Computed values

formula  case  theory  remark  highest stable charge [e]  lowest stable charge [e]
alpha-gallium nitride  Ge-Fe pair (Ge_Ga–Fe_Ga)  HSE06  shallow levels aren't counted  1  0